Formula & Symmetry & System & Theory & Remark & Result \\
\hline
ZrO₂ & No. 29 & Sc(Zr) defect, at the chemical potential limit most favorable to the defect & r²SCAN with HSE06 band edges & further charges may be stable & formation energy with Fermi level at valence band top (charge -1) 2.60 eV \\
enargite-type Cu₃SbS₄ & - & Sb(S) defect, 2a site, fractional coordinates 0, 0.18, 0.64, growth limit where the defect forms most readily & r²SCAN with HSE06 band edges & further charges may be stable & formation energy with Fermi level at valence band top (charge +1) 1.83 eV \\
BeZnTe₂ & No. 31 & Li(Zn) defect, at the chemical potential limit most favorable to the defect & r²SCAN+rVV10 with HSE06 band edges & - & formation energy with Fermi level at valence band top (charge 0) 0.81 eV; formation energy with Fermi level at valence band top (charge -1) 0.88 eV \\
SnAu₂K₂S₄ & No. 2 & Au(K) defect, 2i site at (0.21, 0.19, 0.58), under the growth conditions most favorable for the defect & r²SCAN+rVV10 with HSE06 band edges & - & formation energy with Fermi level at valence band top (charge +1) 0.90 eV; formation energy with Fermi level at valence band top (charge 0) 1.04 eV; formation energy with Fermi level at valence band top (charge -1) 3.17 eV; formation energy with Fermi level at valence band top (charge -2) 4.79 eV \\
Lu2Sn2O7 & Fd-3m & interstitial Lu, in the growth that favours it most & r²SCAN with HSE06 band edges & further charges may be stable & formation energy with Fermi level at valence band top (charge +3) -2.93 eV \\
Ge₃TeSe₂ & No. 156 & F(Se) defect, defect on 1c at 2/3, 1/3, 0.12, in the growth limit where it forms most readily & r²SCAN+rVV10 with HSE06 band edges & further charges may be stable & formation energy with Fermi level at valence band top (charge +1) 0.97 eV; formation energy with Fermi level at valence band top (charge 0) 1.58 eV; formation energy with Fermi level at valence band top (charge -1) 2.03 eV \\
Y₆SeO₁₂ & No. 148 & Zr(Y) defect, in equilibrium with the competing phases the host would decompose into & r²SCAN with HSE06 band edges & further charges may be stable & formation energy with Fermi level at valence band top (charge +1) -1.45 eV \\
Zn₂Sr₂O₂SeS & No. 156 & Li(Zn) defect, defect on 1c at 2/3, 1/3, 0.26, in the growth limit where it forms most readily & r²SCAN with HSE06 band edges & further charges may be stable & formation energy with Fermi level at valence band top (charge 0) 1.43 eV; formation energy with Fermi level at valence band top (charge -1) 1.83 eV \\
Sb₂O₃ & No. 56 & Al(Sb) defect, at the chemical potential limit most favorable to the defect & r²SCAN with HSE06 band edges & further charges may be stable & formation energy with Fermi level at valence band top (charge 0) 1.52 eV; formation energy with Fermi level at valence band top (charge -1) 4.70 eV; formation energy with Fermi level at valence band top (charge -2) 6.88 eV \\
Al₂La₄O₉ & No. 14 & Mg(La) defect, 4e site at (0.47, 0.58, 0.19), most favorable growth conditions for the defect & r²SCAN with HSE06 band edges & - & formation energy with Fermi level at valence band top (charge +2) 2.21 eV; formation energy with Fermi level at valence band top (charge 0) 2.96 eV; formation energy with Fermi level at valence band top (charge -1) 4.33 eV \\
CaSi(BO3)2 & R-3 & F on O's site, in the growth that favours it most & r²SCAN with HSE06 band edges & - & formation energy with Fermi level at valence band top (charge +1) -2.79 eV; formation energy with Fermi level at valence band top (charge 0) 3.56 eV; formation energy with Fermi level at valence band top (charge -1) 8.51 eV \\
laurionite-type BaOHI & - & K(Ba) defect, at the chemical potential limit most favorable to the defect & r²SCAN+rVV10 with HSE06 band edges & further charges may be stable & formation energy with Fermi level at valence band top (charge +1) 2.00 eV; formation energy with Fermi level at valence band top (charge 0) 1.76 eV; formation energy with Fermi level at valence band top (charge -1) 2.92 eV \\
PtCuBiS₃ & No. 19 & Va(Bi) defect, at the chemical potential limit most favorable to the defect & r²SCAN with HSE06 band edges & - & formation energy with Fermi level at valence band top (charge +1) 2.00 eV; formation energy with Fermi level at valence band top (charge -3) 3.80 eV \\
Ca₂Sb₂O₇ & No. 74 & Pm(Ca) defect, Wyckoff position 4c at (0.25, 0.25, 0.25), growth conditions giving the defect its lowest formation energy & r²SCAN with HSE06 band edges & - & formation energy with Fermi level at valence band top (charge +1) -3.06 eV; formation energy with Fermi level at valence band top (charge 0) 0.70 eV; formation energy with Fermi level at valence band top (charge -1) 5.01 eV \\
Sr2Bi2O2Se3 & C2/m & Eu on Bi's site, in the growth that favours it most & r²SCAN with HSE06 band edges & - & formation energy with Fermi level at valence band top (charge +1) 1.21 eV; formation energy with Fermi level at valence band top (charge 0) 0.58 eV; formation energy with Fermi level at valence band top (charge -1) 1.36 eV; formation energy with Fermi level at valence band top (charge -2) 3.06 eV \\
BeK₄P₂ & No. 166 & Kᵢ defect, at the chemical potential limit most favorable to the defect & r²SCAN+rVV10 with HSE06 band edges & - & formation energy with Fermi level at valence band top (charge +1) -1.25 eV; formation energy with Fermi level at valence band top (charge 0) 0.55 eV \\